compound & symmetry & case & theory & remark & result \\
\hline
glassy Ge$_{47}$Se$_{38}$Te$_{15}$ & - & - & r²SCAN with HSE06's shift & a learned potential made the glass; this method failed a lab check: Tauc gap, between like materials & calculated optical gap E$_{opt}$ from Tauc extrapolation 0.772 eV \\
Gd2S3-type Sc2O3 & Pnma & electrons & HSE06 with spin–orbit coupling & - & Seebeck coefficient S at room temperature and doping concentration 1e+18 cm⁻³ -462 μV K⁻¹; Seebeck coefficient S at room temperature and doping concentration 1e+19 cm⁻³ -267 μV K⁻¹; Seebeck coefficient S at room temperature and doping concentration 1e+20 cm⁻³ -102 μV K⁻¹ \\
AgVO3·H2O & Pnma & N on O's site, site 4c at 0.12 0.25 0.95 & r²SCAN+rVV10 with HSE06 band edges & - & unpaired-spin count for q = +1 2; unpaired-spin count for q = 0 1; unpaired-spin count for q = -1 0.00 \\
indium(II) iodide & Pnna & - & r²SCAN+rVV10 & - & band-gap shift per unit pressure -328 meV/GPa; calculated volumetric deformation potential of the energy gap 4.53 eV; calculated a$_{V}$ (lowest direct gap) 4.62 eV; K 13.8 GPa \\
YMgNi4 & F-43m & (311) surface, ending in Ni over Y and, on the other side, ending in Mg over 3 Ni & r²SCAN & - & surface energy averaged over both terminations 1.81 J/m^2; mean direction-averaged surface stress (tensile positive) 1.7 N/m \\
MgRuSi & I4mm & - & r²SCAN & - & average Bader volume of Mg 5.4 Å^3; average Bader volume of Ru 22.2 Å^3; average Bader volume of Si 16.1 Å^3 \\
Mg$_{2}$Te$_{3}$O$_{8}$ & C2/c & (100) surface plane, a half-occupied layer of O termination above a half-occupied layer of Te, a half-occupied layer of O and O & r²SCAN & - & outward displacement of the outermost O atoms relative to the slab centre -0.57 Å \\
Na3Ce2CdS6 & C2/m & - & HSE & - & maximum magnitude of the atomic-sphere moment μ(Ce) 0.62 μ_B \\